First-principles data

Pb₃CdSnS₅ (space group R3m, No. 160) was studied in HSE06, where its volume of the unit cell (hexagonal axes) equals 744.7 Å³ and its number of atoms in the cell equals 30. Within PBEsol, PtAg₂CuIn₂ (space group P3m1, No. 156) is found to have a conventional cell volume of 101.5 Å³ and a number of formula units Z of 1. Hf₃RhCu₂ (space group P4/mmm, No. 123) was studied in PBEsol, where its unit-cell volume (Z = 1) equals 99.21 Å³. PbAl2Te4 (space group I422) was studied in SCAN, where its conventional cell volume (14 atoms) equals 454.4 Å³. AuSc₁₈Ga₅O₃₆ (space group P3̄, No. 147) was studied in HSE06, where its conventional cell volume equals 688.8 Å³ and its number of atoms in the cell equals 60. ZrCu4Cd (space group F-43m) was studied in r2SCAN, where its conventional cell volume equals 343.0 Å³ and its number of atoms in the cell equals 24. Within r2SCAN+rVV10, Li₂LaPuSe₄ (space group P2/m, No. 10) is found to have a volume of the conventional unit cell of 198.4 Å³ and a number of formula units Z of 1. Within PET-MAD-S 1.6 (machine-learned potential), Cs₄Li₄PoTe₃ (space group I4mm, No. 107) is found to have a volume of the conventional unit cell of 857.4 Å³, a number of formula units Z of 2 and a volume per atom of 35.73 Å³. Within EAM (force field), Ag₂Cu₅ (space group R3̄m, No. 166) is found to have a unit cell volume (hexagonal axes, 21 atoms) of 288.4 Å³. HfTi₃NbN₅ (space group R3m, No. 160) was studied in PBEsol, where its cell volume V (hexagonal axes) equals 299.1 Å³, its number of atoms in the cell equals 30 and its volume per atom equals 9.971 Å³. Within r2SCAN, BaAgSb (space group P6₃/mmc, No. 194) is found to have a unit cell volume (6 atoms) of 190.9 Å³ and a volume per atom of 31.81 Å³. Al₂B₃N₃P₂ (space group R3m, No. 160) was studied in rev-vdW-DF2, where its volume of the unit cell (hexagonal axes) equals 308.2 Å³ and its number of formula units Z equals 3. Li₄Al₂Ti₅Nb₄O₂₅ (space group Cmc2₁, No. 36) was studied in r2SCAN, where its volume of the conventional unit cell (160 atoms) equals 1829 Å³. Within LAK, rock-salt ScS (space group Fm3̄m, No. 225) is found to have a unit cell volume of 146.2 Å³ and a number of formula units Z of 4. stannite Cu₂HgGeS₄ was studied in GAM, where its cell volume (16 atoms) equals 343.0 Å³ and its volume per atom equals 21.44 Å³. Within r2SCAN, Sc₂P₃ (space group Pmn2₁, No. 31) is found to have a unit cell volume (20 atoms) of 372.6 Å³. Within MS2, ordered In₀.₅Ga₀.₅P₀.₅As₀.₅ (space group Pmm2, No. 25) is found to have a volume of the unit cell (4 atoms) of 96.93 Å³. Within PBEsol, Ag₂MnSiS₃Se (space group Cm, No. 8) is found to have a unit cell volume (16 atoms) of 339.8 Å³ and a volume per atom of 21.24 Å³. Within optPBE-vdW, ordered Cs₀.₅Rb₀.₅H₂As (space group Pm, No. 6) is found to have a cell volume V (8 atoms) of 215.0 Å³ and a volume per atom of 26.87 Å³. Within MACE-MPA-0 (machine-learned potential), Pb₃Hf₂O₇ (space group I4/mmm, No. 139) is found to have a unit cell volume (24 atoms) of 365.5 Å³. Pt₄BeZn₃ (space group P4/mmm, No. 123) was studied in r2SCAN, where its cell volume (8 atoms) equals 107.6 Å³ and its volume per atom equals 13.45 Å³. Within optB88-vdW, SrYZn₂Si₂ (space group P3̄m1, No. 164) is found to have a volume of the unit cell (Z = 1) of 131.2 Å³ and a volume per atom of 21.86 Å³. TmAgSe2 (space group P-421m) was studied in r2SCAN, where its cell volume equals 189.6 Å³, its number of atoms in the cell equals 8 and its volume per atom equals 23.70 Å³. cubic perovskite BaIrO₃ was studied in BLYP, where its cell volume V equals 70.05 Å³ and its number of formula units Z equals 1. Within LDA, magnesite (MgCO₃) is found to have a volume of the unit cell (hexagonal axes, Z = 6) of 273.1 Å³. Cd₂Zn₂SSe₃ (space group R3m, No. 160) was studied in optPBE-vdW, where its unit cell volume (hexagonal axes) equals 624.6 Å³ and its number of formula units Z equals 3. Within r2SCAN, Eu₅Nb₄MoO₂₀ (space group C2/c, No. 15) is found to have a unit cell volume of 1571 Å³, a number of atoms in the cell of 120 and a volume per atom of 13.09 Å³. Within r2SCAN, PbCu₂O₄ (space group I4₁/a, No. 88) is found to have a conventional cell volume of 305.8 Å³ and a number of formula units Z of 4. HfVS₄ (space group P3̄m1, No. 164) was studied in rVV10, where its unit cell volume (Z = 1) equals 122.2 Å³. Within LDA, TiNb₃CN₃ (space group Pm3̄m, No. 221) (remark: doubtful: the pseudopotential, basis or grid may have caused an error) is found to have a unit-cell volume of 83.21 Å³ and a number of atoms in the cell of 8. TaNbPt (space group Fmmm, No. 69) was studied in SevenNet-l3i5 (machine-learned potential) (remark: doubtful: it relaxed to a cell whose proportions differ from the given one's by over 8%), where its cell volume (Z = 8) equals 435.6 Å³. Within r2SCAN, ε-Au₃In is found to have a conventional cell volume of 147.1 Å³, a number of atoms in the cell of 8 and a volume per atom of 18.39 Å³.